formula & space group & case & theory & remark & result \\
\hline
Ni(UO$_2$)$_2$(AsO$_4$)$_2$·12H$_2$O & P$\bar{1}$, No. 2 & - & r²SCAN+U+rVV10 & - & elastic stiffness C11 70.0 GPa; elastic stiffness C12 3.4 GPa; elastic stiffness C13 13.5 GPa; elastic stiffness C22 68.6 GPa; elastic stiffness C23 16.5 GPa; elastic stiffness C33 49.5 GPa \\
Pt3Zn2Ga & Cmmm & - & r2SCAN & - & real part of the dielectric function at 633 nm -4.6; imaginary relative permittivity (2nk) at 633 nm 11 \\
C$_{32}$H$_{28}$N$_2$S$_4$ & P$\bar{1}$, No. 2 & - & r²SCAN+rVV10 & - & electron effective mass at 4° from the b axis 4.7 mₑ; electron eff. mass (13° off the (100) normal) 27 mₑ \\
Mg$_4$Ag$_3$Al & P4/mmm, No. 123 & - & r2SCAN & - & mean atoms-in-molecules (AIM) basin volume for Mg 6.3 Å3; mean atoms-in-molecules (AIM) basin volume for Ag 30.0 Å3; mean atoms-in-molecules (AIM) basin volume for Al 30.9 Å3 \\
FrMn$_2$F$_6$ & Fd$\bar{3}$m, No. 227 & - & r²SCAN+U & - & magnetic moment 1.00 μ_B/atom \\
VRh4Ir & Cmmm & - & r2SCAN & - & shear modulus 168 GPa; Young's modulus 422 GPa; Poisson ratio (ν) 0.26; mass per unit volume 13.3 g/cm^3; B 289 GPa; universal anisotropy index A^U 0.37 \\
LaMnGeO$_5$ & Pbam, No. 55 & - & r²SCAN+U & - & average volume per atom 12.2 Å^3/atom \\
SmNiO3 & Pnma & - & r2SCAN & - & E$_{form}$ -2.49 eV/atom \\
Mg$_3$IrAu$_2$(101) & P4/mmm, No. 123 & 15.0-Å-thick slab & HSE06 & - & density of electronic states g(E) within roughly 0.2 eV on either side of the Fermi level 0.298 states/eV per atom \\
WMoNi$_2$ & Pm, No. 6 & - & r2SCAN & - & a-axis length 2.594 Å; unit-cell parameter b 4.209 Å; cell parameter along the c axis 4.776 Å; mass per unit volume 12.71 g/cm^3; mean NN distance 2.535 Å; conventional unit cell angle β 95.76 deg \\
Nb$_3$C$_2$ & Fddd, No. 70 & - & r2SCAN & - & shear modulus 120 GPa; Young's modulus 308 GPa; Poisson ratio (ν) 0.28; mass per unit volume 7.66 g/cm^3; B 236 GPa; universal anisotropy index A^U 0.09 \\
La$_2$YIn$_3$ & P4/mmm, No. 123 & - & r2SCAN & - & interband contribution to ε$_2$ at 0.5 eV 29; interband contribution to ε$_2$ at 0.75 eV 42; interband contribution to ε$_2$ at 1 eV 41; interband contribution to ε$_2$ at 1.25 eV 43; interband contribution to ε$_2$ at 1.5 eV 34; interband contribution to ε$_2$ at 2 eV 21 \\
ScRu$_2$Al$_{10}$ & Cmcm, No. 63 & - & r2SCAN & - & reflectance at a wavelength of 450 nm 53 %; reflectance at a wavelength of 550 nm 56 %; reflectance at a wavelength of 633 nm 58 %; reflectance at a wavelength of 650 nm 58 % \\
ZrPd$_5$Zn$_4$(101) & P4/mmm, No. 123 & 11.8-Å-thick slab & HSEsol & doubtful & density of electronic states g(E) within roughly 0.2 eV on either side of the Fermi level 0.332 states/eV per atom \\
SmPdPb & P$\bar{6}$2m, No. 189 & - & r2SCAN & - & Fermi-level DOS projected onto Sm 5d orbitals (per eV per Sm atom) 0.50; Fermi-level DOS projected onto Pd 4d orbitals (per eV per Pd atom) 0.14; Fermi-level DOS projected onto Pb 6s orbitals (per eV per Pb atom) 0.032; Fermi-level DOS projected onto Pb 6p orbitals (per eV per Pb atom) 0.33 \\
SnPO$_3$F & P2$_1$/c, No. 14 & Sb$_\text{Sn}$ & r²SCAN+rVV10 with HSE06 band edges & further charges may be stable & unpaired electron number in the q = +1 state 0.00; unpaired electron number in the q = 0 state 1; unpaired electron number in the q = -1 state 0.00 \\